Calculated properties

Task: estimate the r2SCAN meta-GGA result for the (011) facet of orthorhombic IrRhY (Imma, no. 74) (terminated by half a layer of Rh, with Y beneath).
Answer: outward shift δz of outer Rh atoms with respect to mid-slab -0.08 angstrom

Task: estimate the r2SCAN meta-GGA result for the (10-10) facet of trigonal BaLaPt2Zn2 (P-3m1, no. 164) (PtZn-terminated, with BaLa beneath).
Answer: outward shift δz of outer Pt atoms with respect to mid-slab -0.27 angstrom and outward shift δz of outer Zn atoms with respect to mid-slab 0.05 angstrom